Calculated properties

ScMn$_{6}$P$_{4}$ (space group P$\bar{6}$m2, hexagonal) was studied in r²SCAN, where its electrons per atom (filled shells, Sc 3d) equals 2.0, its band centre from the Fermi level (filled shells, Sc 3d) equals -2.90 eV, its electrons per atom (filled shells, Mn 3d) equals 5.9, its band centre from the Fermi level (filled shells, Mn 3d) equals -2.54 eV, its electrons per atom (filled shells, P 3p) equals 3.9 and its band centre from the Fermi level (filled shells, P 3p) equals -4.91 eV.
SrCuCmS3 (space group Cmcm) was studied in r²SCAN, where its electrons per atom (filled shells, Cu 3d) equals 9.7, its band centre from the valence band top (filled shells, Cu 3d) equals -1.78 eV, its electrons per atom (filled shells, Cm 6d) equals 2.0, its electrons per atom (filled shells, Cm 5f) equals 7.2, its band centre from the valence band top (filled shells, Cm 5f) equals -2.56 eV and its electrons per atom (filled shells, S 3p) equals 4.9.
Within r2SCAN+rVV10, Tl$_{3}$TaSeS$_{3}$ (space group R3m, rhombohedral) is found to have an electrons per atom (filled shells, Tl 6s) of 1.9, a band centre from the valence band top (filled shells, Tl 6s) of -3.90 eV, an electrons per atom (filled shells, Tl 6p) of 1.0, an electrons per atom (filled shells, Ta 5d) of 3.6, an electrons per atom (filled shells, Se 4p) of 4.5 and a band centre from the valence band top (filled shells, Se 4p) of -1.63 eV.
Within r²SCAN, NbRh$_{6}$Sn (space group P4/mmm, tetragonal) is found to have an electrons per atom (filled shells, Sn 5p) of 2.5 and a band centre from the Fermi level (filled shells, Sn 5p) of -4.38 eV.
Sr$_{2}$InGa (space group P4/mmm, tetragonal) was studied in r²SCAN, where its electrons per atom (filled shells, Ga 4p) equals 2.6 and its band centre from the Fermi level (filled shells, Ga 4p) equals -1.24 eV.
Within r²SCAN, LaCo$_{5}$Si$_{3}$ (space group Cmcm, orthorhombic) is found to have an electrons per atom (filled shells, Si 3p) of 3.1 and a band centre from the Fermi level (filled shells, Si 3p) of -3.81 eV.
VPd$_{12}$Ag$_{3}$ (space group P4/mmm, tetragonal) was studied in r²SCAN, where its electrons per atom (filled shells, V 3d) equals 3.7, its band centre from the Fermi level (filled shells, V 3d) equals -2.07 eV, its electrons per atom (filled shells, Pd 4d) equals 9.3, its band centre from the Fermi level (filled shells, Pd 4d) equals -2.47 eV, its electrons per atom (filled shells, Ag 4d) equals 9.8 and its band centre from the Fermi level (filled shells, Ag 4d) equals -4.23 eV.
orthorhombic YbAlO$_{3}$ was studied in r²SCAN, where its electrons per atom (filled shells, Yb 5d) equals 1.1, its band centre from the valence band top (filled shells, Yb 5d) equals -3.21 eV, its electrons per atom (filled shells, Yb 4f) equals 13, its band centre from the valence band top (filled shells, Yb 4f) equals -1.36 eV, its electrons per atom (filled shells, Al 3p) equals 0.7 and its band centre from the valence band top (filled shells, Al 3p) equals -4.13 eV.
Within r²SCAN, PdCu$_{14}$Si (space group Amm2, orthorhombic) is found to have an electrons per atom (filled shells, Pd 4d) of 9.4, a band centre from the Fermi level (filled shells, Pd 4d) of -3.84 eV, an electrons per atom (filled shells, Cu 3d) of 9.8, a band centre from the Fermi level (filled shells, Cu 3d) of -3.07 eV, an electrons per atom (filled shells, Si 3p) of 3.3 and a band centre from the Fermi level (filled shells, Si 3p) of -4.68 eV.
Within r2SCAN+U, BaLa$_{2}$Cr$_{2}$TiO$_{9}$ (space group Cmmm, orthorhombic) is found to have an electrons per atom (filled shells, Ba 5p) of 5.9, a band centre from the valence band top (filled shells, Ba 5p) of -11.30 eV, an electrons per atom (filled shells, La 5d) of 1.1, a band centre from the valence band top (filled shells, La 5d) of -3.58 eV, an electrons per atom (filled shells, La 4f) of 0.2 and a band centre from the valence band top (filled shells, La 4f) of -2.54 eV.
C$_{10}$H$_{12}$N$_{2}$OS$_{2}$ (space group P$\bar{1}$, triclinic) was studied in r2SCAN+rVV10, where its electrons per atom (filled shells, C 2p) equals 2.8, its band centre from the valence band top (filled shells, C 2p) equals -5.50 eV, its electrons per atom (filled shells, H 1s) equals 0.6, its band centre from the valence band top (filled shells, H 1s) equals -6.17 eV, its electrons per atom (filled shells, O 2p) equals 4.1 and its band centre from the valence band top (filled shells, O 2p) equals -5.16 eV.
YNi4Ge2 (space group P42/mnm) was studied in r²SCAN, where its electrons per atom (filled shells, Ge 4p) equals 3.2 and its band centre from the Fermi level (filled shells, Ge 4p) equals -3.82 eV.
Within r2SCAN+U, BaMn2(PO4)2 (space group R-3) is found to have an electrons per atom (filled shells, O 2p) of 5.1 and a band centre from the valence band top (filled shells, O 2p) of -3.62 eV.
Rb2TlTaS4 (space group I-4) was studied in r2SCAN+rVV10, where its electrons per atom (filled shells, Rb 4p) equals 6.0, its band centre from the valence band top (filled shells, Rb 4p) equals -10.60 eV, its electrons per atom (filled shells, Tl 6s) equals 1.9, its band centre from the valence band top (filled shells, Tl 6s) equals -4.30 eV, its electrons per atom (filled shells, Tl 6p) equals 0.9 and its electrons per atom (filled shells, Ta 5d) equals 3.6.
Within r2SCAN+rVV10, Cs$_{2}$Bi$_{2}$ZnS$_{5}$ (space group Pnma, orthorhombic) is found to have an electrons per atom (filled shells, Cs 5p) of 6.0, a band centre from the valence band top (filled shells, Cs 5p) of -7.95 eV, an electrons per atom (filled shells, Bi 6s) of 2.0, a band centre from the valence band top (filled shells, Bi 6s) of -9.64 eV, an electrons per atom (filled shells, Bi 6p) of 2.2 and an electrons per atom (filled shells, Zn 3d) of 10.
Within r²SCAN, Pd$_{2}$Sc$_{2}$O$_{7}$ (space group Fd$\bar{3}$m, cubic) is found to have an electrons per atom (filled shells, Pd 4d) of 7.8, a band centre from the valence band top (filled shells, Pd 4d) of -3.38 eV, an electrons per atom (filled shells, Sc 3d) of 1.1, a band centre from the valence band top (filled shells, Sc 3d) of -2.77 eV, an electrons per atom (filled shells, O 2p) of 4.9 and a band centre from the valence band top (filled shells, O 2p) of -2.74 eV.
Sr$_{2}$Ag$_{4}$ZnGa$_{3}$ (space group P$\bar{4}$m2, tetragonal) was studied in r²SCAN, where its electrons per atom (filled shells, Ag 4d) equals 9.8, its band centre from the Fermi level (filled shells, Ag 4d) equals -5.22 eV, its electrons per atom (filled shells, Zn 3d) equals 10, its band centre from the Fermi level (filled shells, Zn 3d) equals -7.52 eV, its electrons per atom (filled shells, Ga 4s) equals 1.5 and its band centre from the Fermi level (filled shells, Ga 4s) equals -6.22 eV.
Within r2SCAN+U+rVV10, K$_{2}$CoCl$_{4}$ (space group P2$_{1}$/c, monoclinic) is found to have an electrons per atom (filled shells, K 3p) of 6.0, a band centre from the valence band top (filled shells, K 3p) of -11.63 eV, an electrons per atom (filled shells, Co 3d) of 7.2, a band centre from the valence band top (filled shells, Co 3d) of -2.70 eV, an electrons per atom (filled shells, Cl 3p) of 5.7 and a band centre from the valence band top (filled shells, Cl 3p) of -1.60 eV.
Within r²SCAN, Nb$_{3}$VC$_{2}$As$_{2}$ (space group P3m1, trigonal) is found to have an electrons per atom (filled shells, As 4s) of 1.5, a band centre from the Fermi level (filled shells, As 4s) of -11.94 eV, an electrons per atom (filled shells, As 4p) of 3.6 and a band centre from the Fermi level (filled shells, As 4p) of -4.06 eV.
Within r2SCAN+rVV10, CsTi5Te8 (space group C2/m) is found to have an electrons per atom (filled shells, Te 5p) of 4.5 and a band centre from the Fermi level (filled shells, Te 5p) of -3.22 eV.
UPuFeIr (space group F$\bar{4}$3m, cubic) was studied in r²SCAN, where its electrons per atom (filled shells, Pu 5f) equals 5.4, its band centre from the Fermi level (filled shells, Pu 5f) equals -1.05 eV, its electrons per atom (filled shells, Fe 3d) equals 6.5, its band centre from the Fermi level (filled shells, Fe 3d) equals -2.90 eV, its electrons per atom (filled shells, Ir 5d) equals 7.6 and its band centre from the Fermi level (filled shells, Ir 5d) equals -3.27 eV.
Au$_{2}$Zn$_{2}$Sb (space group I4/mmm, tetragonal) was studied in r²SCAN, where its electrons per atom (filled shells, Sb 5p) equals 3.6 and its band centre from the Fermi level (filled shells, Sb 5p) equals -3.22 eV.
CuCrHfS$_{4}$ (space group P2$_{1}$/m, monoclinic) was studied in r²SCAN, where its electrons per atom (filled shells, Cu 3d) equals 9.7, its band centre from the Fermi level (filled shells, Cu 3d) equals -2.23 eV, its electrons per atom (filled shells, Cr 3d) equals 4.7, its band centre from the Fermi level (filled shells, Cr 3d) equals -2.34 eV, its electrons per atom (filled shells, Hf 5d) equals 2.7 and its electrons per atom (filled shells, S 3p) equals 4.7.
CaMgAu$_{2}$Ga$_{2}$ (space group P$\bar{3}$m1, trigonal) was studied in r²SCAN, where its electrons per atom (filled shells, Au 5d) equals 9.6, its band centre from the Fermi level (filled shells, Au 5d) equals -5.26 eV, its electrons per atom (filled shells, Ga 4s) equals 1.5, its band centre from the Fermi level (filled shells, Ga 4s) equals -6.52 eV, its electrons per atom (filled shells, Ga 4p) equals 2.9 and its band centre from the Fermi level (filled shells, Ga 4p) equals -2.94 eV.